Calculated properties

Crystal, Space group, Case, Functional, Result
alpha-Hg3S2Cl2, I213, "(100) surface, ending in half a plane of Cl over half a plane of Hg, half a plane of Cl and Hg, from the bulk band edges", HSE06, conduction band minimum below the vacuum level 4.54 eV
AgCdAlTe3, Cm, "Ag vacancy, in the growth that favours it most", r2SCAN+rVV10 with HSE06 band edges, defect formation energy E^f for a mid-gap Fermi level -0.07 eV
Rh6CuZn, C2/m, -, r2SCAN, 44 component of the elastic stiffness tensor in Voigt notation 138 GPa; 55 component of the elastic stiffness tensor in Voigt notation 96.8 GPa; 66 component of the elastic stiffness tensor in Voigt notation 139 GPa; 15 component of the elastic stiffness tensor in Voigt notation -29.2 GPa; 25 component of the elastic stiffness tensor in Voigt notation -4.0 GPa; 35 component of the elastic stiffness tensor in Voigt notation 33.6 GPa
Hf3Si2, P4/mbm, at 300 K, r2SCAN, phonon frequency below which 50% of the heat is carried 83 cm-1; phonon frequency below which 90% of the heat is carried 121 cm-1